At the HSE06 with spin–orbit coupling level, mobile holes (h⁺) in hexagonal Te2Se [P63mc, hexagonal] shows a thermopower S with 1e+18 carriers/cm³ at 300 K of 589 uV/K, a thermopower S with 1e+19 carriers/cm³ at 300 K of 394 uV/K, a thermopower S with 1e+20 carriers/cm³ at 300 K of 221 uV/K and a thermopower S with 1e+21 carriers/cm³ at 300 K of 78 uV/K.